Ba2PdSn3 (space group Fmmm); r2SCAN; ε$_{1}$ at 633 nm: 3.5; imaginary permittivity ε″ at 633 nm: 11
NiZn5 (space group Amm2); r2SCAN; ε$_{1}$ at 633 nm: 1.4; imaginary permittivity ε″ at 633 nm: 24
ZnTi$_{4}$N$_{3}$ (space group P6$_{3}$/mmc); r2SCAN; ε$_{1}$ at 633 nm: -4.8; imaginary permittivity ε″ at 633 nm: 25
LaPdSb (space group P63/mmc); r2SCAN+rVV10; ε$_{1}$ at 633 nm: 0.66; imaginary permittivity ε″ at 633 nm: 20
CaAg$_{2}$ZnGa (space group Imm2); r2SCAN; ε$_{1}$ at 633 nm: -18; imaginary permittivity ε″ at 633 nm: 17
Pd$_{3}$Bi$_{2}$As (space group Cmc2$_{1}$); r2SCAN; ε$_{1}$ at 633 nm: -8.5; imaginary permittivity ε″ at 633 nm: 25
Sc$_{6}$Se$_{5}$ (space group C2/m); r2SCAN; ε$_{1}$ at 633 nm: -6.1; imaginary permittivity ε″ at 633 nm: 7.1
TaMo (space group Pm-3m); r2SCAN; ε$_{1}$ at 633 nm: -2.7; imaginary permittivity ε″ at 633 nm: 16
V$_{6}$MnSi (space group Pm$\bar{3}$); r2SCAN; ε$_{1}$ at 633 nm: -6.5; imaginary permittivity ε″ at 633 nm: 29
Hf2Pd2Au (space group Cmcm); r2SCAN; ε$_{1}$ at 633 nm: 4.2; imaginary permittivity ε″ at 633 nm: 10
Cu$_{2}$PdTe$_{4}$ (space group Imma); r2SCAN; ε$_{1}$ at 633 nm: -5.8; imaginary permittivity ε″ at 633 nm: 14
Hf$_{2}$ZrIr (space group Cmcm); r2SCAN; ε$_{1}$ at 633 nm: -0.59; imaginary permittivity ε″ at 633 nm: 20
TiPd$_{4}$Pt (space group Cmmm); r2SCAN; ε$_{1}$ at 633 nm: -6.4; imaginary permittivity ε″ at 633 nm: 41
ScTiRh2 (space group P4/mmm); r2SCAN; ε$_{1}$ at 633 nm: -0.04; imaginary permittivity ε″ at 633 nm: 15
Ra$_{2}$CaReO$_{6}$ (space group Fm$\bar{3}$m); r2SCAN; ε$_{1}$ at 633 nm: 4.3; imaginary permittivity ε″ at 633 nm: 0.02
PdCu$_{6}$Zn$_{2}$ (space group C2/m); r2SCAN; ε$_{1}$ at 633 nm: -12; imaginary permittivity ε″ at 633 nm: 5.6